Computed values

According to PBEsol, NaAlSe2 in C2/c has a formation energy per atom of -1.0 eV per atom.
According to r²SCAN, Al2Mg in I41/amd has a maximum phonon energy of 40 meV.
At the r²SCAN level, Ti2Zr2AsSb in I4mm shows a calculated E_gap of 0.0 eV.
At the r²SCAN level, CuPtTa in Imm2 shows a formation energy per atom of -0.4 eV per atom.